Calculated properties

r²SCAN+rVV10 run on K2Pa2PuSe6 in C2/m finished: shortest Pa–Se bond length = 2.89 Å, shortest Pu–Se bond length = 2.97 Å, shortest K–Se bond length = 3.29 Å
r²SCAN run on SrNi2Cu3 in P6/mmm finished: shortest Ni–Cu bond length = 2.46 Å, shortest Sr–Ni bond length = 2.95 Å
r²SCAN run on V6C2N in P-31m finished: shortest V–N bond length = 2.00 Å, shortest V–C bond length = 2.01 Å
r²SCAN+U run on MgMnO4 in C2221 finished: shortest Mn–O bond length = 1.61 Å, shortest Mg–O bond length = 2.07 Å
r²SCAN run on CeAu2Ge2 in C2/m finished: Ge–Ge nearest-neighbor distance = 2.45 Å, shortest Au–Ge bond length = 2.61 Å, shortest Ce–Ge bond length = 3.30 Å
r²SCAN+U run on BaFeMo2O8 in C2/m finished: shortest Mo–O bond length = 1.75 Å, shortest Fe–O bond length = 2.08 Å, shortest Ba–O bond length = 2.78 Å
r²SCAN run on BaCaCu10 in Pmmm finished: Cu–Cu nearest-neighbor distance = 2.45 Å, shortest Ca–Cu bond length = 2.90 Å, shortest Ba–Cu bond length = 3.07 Å
r²SCAN run on Ta3RuRh2 in P4/mmm finished: shortest Ta–Ru bond length = 2.72 Å, shortest Ta–Rh bond length = 2.78 Å
r²SCAN run on CoSn4 in P3_121 finished: shortest Co–Sn bond length = 2.65 Å
r²SCAN run on LaMgPd2P2 in P-3m1 finished: shortest Pd–P bond length = 2.42 Å, shortest Mg–Pd bond length = 2.80 Å, shortest La–P bond length = 3.08 Å
r²SCAN run on NaLiBeF4 in Pnma finished: shortest Be–F bond length = 1.53 Å, shortest Li–F bond length = 1.99 Å, shortest Na–F bond length = 2.22 Å
r²SCAN+U run on Mg14NiMnO16 in P4/mmm finished: shortest Mg–O bond length = 2.05 Å, shortest Mn–O bond length = 2.11 Å, shortest Ni–O bond length = 2.11 Å
r²SCAN run on LaAu2In in P6_3/mmc finished: shortest Au–In bond length = 2.93 Å, shortest La–Au bond length = 3.17 Å
r²SCAN run on CsNaRe2O8 in P-3m1 finished: shortest Re–O bond length = 1.73 Å, shortest Na–O bond length = 2.35 Å, shortest Cs–O bond length = 3.17 Å
r²SCAN run on ScNi2SiH in Cmcm finished: shortest Ni–H bond length = 1.61 Å, shortest Ni–Si bond length = 2.28 Å, shortest Sc–H bond length = 2.50 Å
r²SCAN+rVV10 run on La3Cu2Te7 in Ama2 finished: shortest Cu–Te bond length = 2.58 Å, Te–Te nearest-neighbor distance = 3.09 Å, shortest La–Te bond length = 3.12 Å
r²SCAN run on Pd3Sn2Sb in Cmcm finished: shortest Pd–Sb bond length = 2.70 Å, shortest Pd–Sn bond length = 2.73 Å
r²SCAN run on RhPdCuAl in F-43m finished: shortest Pd–Cu bond length = 2.58 Å, shortest Rh–Al bond length = 2.58 Å, shortest Rh–Cu bond length = 2.58 Å
r²SCAN run on CoPt4Zn in P4/mmm finished: shortest Co–Pt bond length = 2.62 Å, shortest Pt–Zn bond length = 2.65 Å
r²SCAN run on CaLa3Si8 in P-4m2 finished: Si–Si nearest-neighbor distance = 2.31 Å, shortest La–Si bond length = 3.10 Å, shortest Ca–Si bond length = 3.11 Å
r²SCAN run on Ag5Zn4Ga2 in C2/m finished: shortest Ag–Zn bond length = 2.73 Å, shortest Ag–Ga bond length = 2.74 Å, shortest Zn–Ga bond length = 2.76 Å
r²SCAN run on Y2AgC in P2_1/m finished: shortest Y–C bond length = 2.48 Å, shortest Y–Ag bond length = 3.04 Å
r²SCAN+rVV10 run on Rb3BiPu3S8 in R-3m finished: shortest Pu–S bond length = 2.76 Å, shortest Bi–S bond length = 2.82 Å, shortest Rb–S bond length = 3.32 Å
r²SCAN run on LaMgCo in P-62m finished: shortest Mg–Co bond length = 2.71 Å, shortest La–Co bond length = 3.08 Å